CdSO4 (cadmium sulfate) (#216) / the RPA on the bulk modulus (on r2SCAN's orbitals) / B_RPA: 61.9 GPa